Calculated properties

## Sc5SbTe4 (I4/m)
r2SCAN+rVV10 results
conventional cell volume: 505.0 Å³
number of atoms in the cell: 20

## Cr3Re (P4/mmm)
rSCAN results
conventional cell volume: 48.81 Å³
number of formula units Z: 1

## PtRhNiAl3 (I4/mmm)
r2SCAN results
conventional cell volume: 314.5 Å³
number of formula units Z: 4

## LuHfBO5 (C2/c)
PBE results
conventional cell volume (Z = 4): 363.5 Å³

## Sc2Ga2AlN5 (I-4m2)
PET-OMAD-S (machine-learned potential) results
conventional cell volume: 245.5 Å³
number of formula units Z: 2

## Ag3Al (C2/c)
r2SCAN+D3(BJ) results
conventional cell volume (16 atoms): 261.5 Å³
volume per atom: 16.34 Å³

## ordered PbZr0.5Ti0.5O3 (P4mm)
PBE results
conventional cell volume (10 atoms): 144.1 Å³

## BeZnGe2N4 (I-4)
HSE06 results
conventional cell volume: 163.4 Å³
number of formula units Z: 2